Calculated properties

crystal	space group	theory	result
rhombohedral Rb₂AuF	R-3m, rhombohedral	TPSS	cell volume (hexagonal axes) 386.1 Å³; number of atoms in the cell 12
cubic CaCu₄In	F-43m, cubic	vdW-DF-C09	cell volume 364.8 Å³; number of formula units Z 4
trigonal SnMoS₃Te	P3m1, trigonal	LDA	volume of the conventional unit cell 124.9 Å³; number of atoms in the cell 6
Ba3SrCo4O12	Pm	r2SCAN+U	conventional cell volume 260.4 Å³; number of formula units Z 1
tetragonal Ga₂AsN	P-4m2, tetragonal	PBEsol	cell volume 65.62 Å³; number of atoms in the cell 4
orthorhombic Fe₂Ni	Cmcm, orthorhombic	PBEsol	cell volume V (12 atoms) 130.7 Å³
trigonal NaCuCdS₂	P3m1, trigonal	HSE06	cell volume V (Z = 1) 101.8 Å³
orthorhombic BaAg₂SiS₄	I222, orthorhombic	SevenNet-0 (machine-learned potential)	unit cell volume (Z = 2) 382.2 Å³
tetragonal Nb₄Fe₂NiPtSn₄	I-4, tetragonal	HSE06	conventional cell volume (Z = 2) 431.3 Å³; volume per atom 17.97 Å³
orthorhombic HfSn₂GeO₈	Cmmm, orthorhombic	r²SCAN	unit cell volume (Z = 2) 275.9 Å³
tetragonal Lu₂MoO₆	I-42m, tetragonal	HSE06	conventional cell volume (Z = 2) 246.3 Å³; volume per atom 13.69 Å³
orthorhombic MgIrSn₂	Cmcm, orthorhombic	PBEsol	unit-cell volume 322.8 Å³; number of formula units Z 4
CS14	R-3m	rVV10	volume of the unit cell (hexagonal axes) 1136 Å³; number of formula units Z 3
trigonal Ga₂AlBAs₄	P3m1, trigonal	PET-MAD-S 1.6 (machine-learned potential)	unit cell volume 164.0 Å³; number of atoms in the cell 8
monoclinic Pd₂Ni₆Ge₇Si	Pm, monoclinic	SevenNet-0 (machine-learned potential)	cell volume V 226.8 Å³; number of formula units Z 1
cubic tungsten trisulphide	Pm-3m, cubic	PET-MAD-S 1.6 (machine-learned potential)	cell volume (4 atoms) 101.3 Å³
tetragonal ScTi₂Ru₃	P4/mmm, tetragonal	PBEsol	volume of the conventional unit cell (Z = 1) 88.23 Å³
tetragonal CoNi₈	I4/mmm, tetragonal	EAM (force field)	unit-cell volume 196.7 Å³; number of formula units Z 2
cubic Hf₄Co₇Ge₆	Im-3m, cubic	PBE	conventional cell volume 483.1 Å³; number of formula units Z 2; volume per atom 14.21 Å³
YAlN2	P4/mmm	rSCAN	unit cell volume 48.02 Å³; number of atoms in the cell 4
tetragonal AuNi₂VS₄	P-42m, tetragonal	r²SCAN	cell volume (8 atoms) 160.4 Å³
triclinic SrCuF₆	P-1, triclinic	r²SCAN	volume of the conventional unit cell (8 atoms) 97.04 Å³; volume per atom 12.13 Å³
orthorhombic BaCu₂P₄	Fddd, orthorhombic	PET-OMAD-S (machine-learned potential)	cell volume 1025 Å³; number of atoms in the cell 56
tetragonal ZrSc₇Sb₄	I-42m, tetragonal	r2SCAN+SOC	unit-cell volume (24 atoms) 556.4 Å³
V2MoO6	P42/mnm	PBEsol	volume of the unit cell 179.0 Å³; number of atoms in the cell 18
triclinic Na₃Cu₃P₂Se₂S₆	P1, triclinic	PBEsol	unit cell volume 329.5 Å³; number of formula units Z 1
triclinic RuSi₄P₄	P1, triclinic	Hartree-Fock	unit cell volume 161.4 Å³; number of atoms in the cell 9
U3Si	I4/mcm	MACE-MPA-0 (machine-learned potential)	volume of the conventional unit cell 302.9 Å³; number of atoms in the cell 16
face-centered cubic titanium	-	SevenNet-l3i5 (machine-learned potential)	volume of the conventional unit cell 69.32 Å³; number of atoms in the cell 4; volume per atom 17.33 Å³
cubic perovskite strontium germanate	-	r²SCAN	unit cell volume 55.00 Å³; number of formula units Z 1
orthorhombic CuCr₂Te₃Br	Ima2, orthorhombic	r2SCAN+rVV10	cell volume V 690.2 Å³; number of formula units Z 4
orthorhombic W₂IrPt	Pmm2, orthorhombic	vdW-DF-cx	conventional cell volume (4 atoms) 59.67 Å³; volume per atom 14.92 Å³